Computed values

monoclinic Hg₂IF₃ (Cm) by r2SCAN+D4 → ρ 8.03 g/cm³, formation energy with respect to competing phases 87 meV per atom
dhcp silver, initial space group P63/mmc by MS2 (remark: doubtful) → average vF 13.53 10⁵ m/s